D022 Ni3Nb, compare: structure by PBEsol against the same structure => PBEsol total energy minus that of the lower structure in the attempt's report 8 meV atom⁻¹